DFT results

Calculations on cubic InLu3C (Pm-3m, cubic) (-0.8% isotropic strain within the (110) plane) with BLYP yield a volume per atom of 22 Å3/atom.
With r2SCAN+U, we obtain for monoclinic CuSeO3 (P21/c, monoclinic) an occupation n_3d per Cu atom of 9.2, a mean energy of the filled copper 3d states measured from the valence band edge of -3.20 eV, an occupation n_4p per Se atom of 2.1, a mean energy of the filled selenium 4p states measured from the valence band edge of -4.86 eV, an occupation n_2p per O atom of 5.0 and a mean energy of the filled oxygen 2p states measured from the valence band edge of -2.94 eV.